Calculated properties

At the PBEsol level, rock-salt YTe shows a unit cell volume of 224.2 Å³ and a number of formula units Z of 4.
According to PBEsol, Y₆InBiO₂ (space group Fm3̄m) has a unit cell volume of 849.8 Å³, a number of atoms in the cell of 40 and a volume per atom of 21.25 Å³.
According to rev-vdW-DF2, YZrLi₂ (space group Fm3̄m) has a unit cell volume of 346.0 Å³ and a number of formula units Z of 4.
According to PBE, Sn₂ScNbO₆ (space group P4/mmm) has a unit cell volume of 135.7 Å³ and a number of atoms in the cell of 10.
According to PBEsol, Sc₂FeIn (space group P4/mmm) has a unit cell volume (Z = 1) of 72.12 Å³ and a volume per atom of 18.03 Å³.
At the PET-MAD-S 1.6 (machine-learned potential) level, Ag2PbSnS4 (space group C2/m) shows a unit cell volume of 340.4 Å³ and a number of atoms in the cell of 16.
According to PBE, TiNbVN₃ (space group C2/m) has a unit cell volume (24 atoms) of 234.0 Å³.
According to PET-OMAD-S (machine-learned potential), CdHgZn₂S₄ (space group Aem2) has a unit cell volume of 700.2 Å³ and a number of formula units Z of 4.
According to PET-MAD-S 1.6 (machine-learned potential), AgSbS (space group Pnma) has a unit cell volume (Z = 4) of 323.4 Å³ and a volume per atom of 26.95 Å³.
According to PET-OMAD-S (machine-learned potential), Nb₅In (space group P4/mmm) has a unit cell volume (Z = 1) of 109.2 Å³ and a volume per atom of 18.20 Å³.
According to r2SCAN, NaTa₃BS₄ (space group Pm) has a unit cell volume (Z = 2) of 330.8 Å³ and a volume per atom of 18.38 Å³.
According to r2SCAN+U, Ag2MnF4 (space group I4/mmm) has a unit cell volume (14 atoms) of 205.8 Å³.
At the r2SCAN level, Ca₅Ga₆Te₂ (space group R3̄m) shows a unit cell volume (hexagonal axes, 39 atoms) of 1000 Å³ and a volume per atom of 25.64 Å³.
According to PET-OMAD-S (machine-learned potential), Ba₂SbCl (space group R3̄m) has a unit cell volume (hexagonal axes, 12 atoms) of 463.1 Å³.
According to PET-OMat-S (machine-learned potential), Nb2As2P (space group Cm) has a unit cell volume of 368.5 Å³ and a number of formula units Z of 4.
At the r2SCAN level, Ca2Ni3Ge (space group R-3m) shows a unit cell volume (hexagonal axes, Z = 3) of 286.6 Å³.
According to HSE12, Co₂CdSi (space group Cmmm) has a unit cell volume of 97.67 Å³, a number of atoms in the cell of 8 and a volume per atom of 12.21 Å³.
According to SevenNet-l3i5 (machine-learned potential), MnFeCo₆Si₈ (space group R3) has a unit cell volume (hexagonal axes) of 526.3 Å³, a number of formula units Z of 3 and a volume per atom of 10.96 Å³.
At the rev-vdW-DF2 level, SnPt₂SSe₅ (space group P3m1) shows a unit cell volume (9 atoms) of 197.9 Å³ and a volume per atom of 21.99 Å³.
At the PBEsol level, Sr₂FeZnO₆ (space group Fm3̄m) shows a unit cell volume of 460.2 Å³, a number of formula units Z of 4 and a volume per atom of 11.51 Å³.
At the MACE-MPA-0 (machine-learned potential) level, ZrTi₃O₈ (space group Immm) shows a unit cell volume of 271.8 Å³, a number of formula units Z of 2 and a volume per atom of 11.33 Å³.
According to r2SCAN, Ba4Ni (space group Fdd2) has a unit cell volume (Z = 8) of 2095 Å³.
According to WC, La3Te2S (space group I4/mmm) has a unit cell volume of 361.8 Å³ and a number of atoms in the cell of 12.
At the MACE-MPA-0 (machine-learned potential) level, TbCo2B2 (space group I4/mmm) (remark: not the ground state) shows a unit cell volume of 119.1 Å³ and a number of atoms in the cell of 10.